Computed values

r²SCAN run on Bi₃Sn₃Pd [I4mm, #107] finished: unit-cell volume (14 atoms) = 375.5 Å³, volume per atom = 26.82 Å³
PET-OMAD-S+D3(BJ) (machine-learned potential) run on InPS₂Te₂ [C2, #5] (remark: doubtful: it relaxed to a cell whose proportions differ from the given one's by over 8%) finished: unit-cell volume (12 atoms) = 319.8 Å³
r²SCAN run on Ba3SrZn3H14 [P31m] finished: unit-cell volume = 285.1 Å³, number of formula units Z = 1
r2SCAN+U run on FeIF₃ [P2₁/c, #14] finished: unit-cell volume = 430.8 Å³, number of formula units Z = 4
r²SCAN run on Zn₂MgO₃ [P6₃mc, #186] finished: unit-cell volume = 141.7 Å³, number of formula units Z = 2
r2SCAN+U+rVV10 run on FeH₂C₈O₈F₁₂ [P1̄, #2] finished: unit-cell volume = 731.6 Å³, number of atoms in the cell = 62
r2SCAN+D4 run on CuXeI [P2₁/c, #14] finished: unit-cell volume (Z = 4) = 445.8 Å³
r²SCAN run on Ta₃URb₂O₁₂ [R3̄m, #166] finished: unit-cell volume (hexagonal axes, 54 atoms) = 903.4 Å³
r2SCAN+rVV10 run on Ni₃WP₅ [Pmn2₁, #31] finished: unit-cell volume = 238.0 Å³, number of formula units Z = 2
r²SCAN run on ScKFr₂F₆ [Fm3̄m, #225] finished: unit-cell volume (40 atoms) = 795.2 Å³
r²SCAN run on Co₂NpSi₂ [I4/mmm, #139] finished: unit-cell volume (10 atoms) = 147.3 Å³
r²SCAN run on AlYLi₆O₆ [R3, #146] finished: unit-cell volume (hexagonal axes) = 401.9 Å³, number of atoms in the cell = 42
r2SCAN+rVV10 run on Tl4TiO4 [P-1] finished: unit-cell volume (Z = 2) = 354.1 Å³
HSE06 run on Mn₂BaN₂ [I4/mmm, #139] finished: unit-cell volume = 150.5 Å³, number of atoms in the cell = 10, volume per atom = 15.05 Å³
r2SCAN+rVV10 run on SnBiLiTe₃ [Imm2, #44] finished: unit-cell volume = 362.5 Å³, number of atoms in the cell = 12, volume per atom = 30.21 Å³
PBE run on Mn₄BaB [Pnma, #62] finished: unit-cell volume (Z = 4) = 394.3 Å³, volume per atom = 16.43 Å³
r2SCAN+rVV10 run on Sc2MoMn [P4mm] finished: unit-cell volume = 71.18 Å³, number of atoms in the cell = 4, volume per atom = 17.80 Å³
r2SCAN+rVV10 run on Si₃BP₅ [P222, #16] finished: unit-cell volume = 1212 Å³, number of atoms in the cell = 72, volume per atom = 16.84 Å³
HSE06 run on Ga₂Li₂Se₃Te [C2, #5] finished: unit-cell volume (16 atoms) = 398.8 Å³, volume per atom = 24.93 Å³
PET-OMAD-S (machine-learned potential) run on Ba₄TeSe₃ [Im3̄m, #229] finished: unit-cell volume = 510.6 Å³, number of atoms in the cell = 16, volume per atom = 31.91 Å³
PET-OMAD-S (machine-learned potential) run on antifluorite Na2Se [Fm-3m] finished: unit-cell volume = 312.0 Å³, number of atoms in the cell = 12
LDA run on ZrSc₈N₆ [R3̄, #148] finished: unit-cell volume (hexagonal axes, Z = 3) = 608.4 Å³, volume per atom = 13.52 Å³
PBE run on MnP-type VS finished: unit-cell volume (Z = 4) = 108.5 Å³, volume per atom = 13.57 Å³
r2SCAN+U run on HfMnLaO₅ [Cc, #9] finished: unit-cell volume (Z = 4) = 392.3 Å³, volume per atom = 12.26 Å³